DFT results

Crystal & Space group & Case & Method & Remark & Result \\
\hline
monoclinic HfO2 & P21/c & In on Hf's site next to Sc on Hf's site & r2SCAN meta-GGA & the host may rearrange around In_Hf–Sc_Hf(+1) & (+/0) thermodynamic transition level above the valence band edge 0.64 eV \\
BeZnGe2As4 & I-4 & V(As) defect & r²SCAN with HSE06 band edges & further charges may be stable & (0/−) thermodynamic transition level above the valence band edge 0.50 eV; (0/−) thermodynamic transition level below the conduction band edge 0.80 eV \\
wurtz-stannite Cu2HgSiS4 & - & Hg(Cu) defect & r²SCAN with HSE06 band edges & further charges may be stable & (+/−) thermodynamic transition level above the valence band edge 1.59 eV; (+/−) thermodynamic transition level below the conduction band edge 0.05 eV \\
double perovskite calcium orthotellurate & - & Li(Ca) defect, site 2a at 0 0 0 & HSE06 hybrid DFT & further charges may be stable & (+/0) thermodynamic transition level above the valence band edge 0.46 eV; (+/0) thermodynamic transition level below the conduction band edge 4.99 eV; (0/−) thermodynamic transition level above the valence band edge 0.74 eV; (0/−) thermodynamic transition level below the conduction band edge 4.71 eV \\